Computed values

According to derived from the RPA on a second structure type (on r²SCAN's orbitals), zinc blende manganese sulfide has a magnitude of the RPA total-energy difference relative to the rocksalt (B1) phase of 19 meV/atom.